{"formula": "calcium indium telluride (CaIn₂Te)", "sg": "I4/mmm", "xc": "PBEsol", "unit cell volume (Z = 2) [Å³]": 241.3, "volume per atom [Å³]": 30.16}
{"formula": "lanthanum tantalum oxide (LaTaO₄)", "sg": "I4₁/a", "xc": "LDA", "unit cell volume [Å³]": 321.3, "number of atoms in the cell": 24}